{"formula": "Be4PoTe3", "sg": "P-43m", "case": "temperature: 300", "xc": "Boltzmann equation in the hybrid HSE06", "HSE06-BTE ⟨κl⟩ at room temperature [W m⁻¹ K⁻¹]": 44.49, "smallest eigenvalue of κ_lat (HSE06, phonon BTE, T = 300 K) [W m⁻¹ K⁻¹]": 44.49, "HSE06 Boltzmann-transport lattice thermal conductivity anisotropy (highest/lowest direction) at room temperature": 1.00, "mean frequency-normalised phonon linewidth at room temperature from HSE06 Boltzmann transport [%]": 0.26, "off-diagonal fraction κOD/κL at room temperature from phonon Boltzmann transport at the HSE06 level [%]": 0.45}
{"formula": "CaPtTeO6", "sg": "P312", "case": "temperature: 300", "xc": "Boltzmann equation in the hybrid HSE06", "HSE06-BTE ⟨κl⟩ at room temperature [W m⁻¹ K⁻¹]": 15.83, "smallest eigenvalue of κ_lat (HSE06, phonon BTE, T = 300 K) [W m⁻¹ K⁻¹]": 5.11, "HSE06 Boltzmann-transport lattice thermal conductivity anisotropy (highest/lowest direction) at room temperature": 4.15, "mean frequency-normalised phonon linewidth at room temperature from HSE06 Boltzmann transport [%]": 0.65, "off-diagonal fraction κOD/κL at room temperature from phonon Boltzmann transport at the HSE06 level [%]": 0.83}
{"formula": "Cs2Cd3Te4", "sg": "Ibam", "case": "temperature: 300", "xc": "Boltzmann equation in the hybrid HSE06", "HSE06-BTE ⟨κl⟩ at room temperature [W m⁻¹ K⁻¹]": 0.34, "smallest eigenvalue of κ_lat (HSE06, phonon BTE, T = 300 K) [W m⁻¹ K⁻¹]": 0.23, "HSE06 Boltzmann-transport lattice thermal conductivity anisotropy (highest/lowest direction) at room temperature": 1.76, "mean frequency-normalised phonon linewidth at room temperature from HSE06 Boltzmann transport [%]": 4.82, "off-diagonal fraction κOD/κL at room temperature from phonon Boltzmann transport at the HSE06 level [%]": 27.58}
{"formula": "barium tungsten oxide (BaW4O12)", "sg": "Im-3m", "case": "temperature: 300", "xc": "Boltzmann equation in the hybrid HSE06", "remark": "without scattering by electrons; metallic, and in good metals electrons carry most of the heat; the lattice part leaves out scattering by electrons, so may be too high", "HSE06-BTE ⟨κl⟩ at room temperature [W m⁻¹ K⁻¹]": 16.82, "smallest eigenvalue of κ_lat (HSE06, phonon BTE, T = 300 K) [W m⁻¹ K⁻¹]": 16.82, "HSE06 Boltzmann-transport lattice thermal conductivity anisotropy (highest/lowest direction) at room temperature": 1.00}
{"formula": "beryllium hydride (BeH2)", "sg": "I-42d", "case": "temperature: 300", "xc": "Boltzmann equation in the hybrid HSE06", "HSE06-BTE ⟨κl⟩ at room temperature [W m⁻¹ K⁻¹]": 17.18, "smallest eigenvalue of κ_lat (HSE06, phonon BTE, T = 300 K) [W m⁻¹ K⁻¹]": 15.01, "HSE06 Boltzmann-transport lattice thermal conductivity anisotropy (highest/lowest direction) at room temperature": 1.22, "mean frequency-normalised phonon linewidth at room temperature from HSE06 Boltzmann transport [%]": 3.60, "off-diagonal fraction κOD/κL at room temperature from phonon Boltzmann transport at the HSE06 level [%]": 2.97}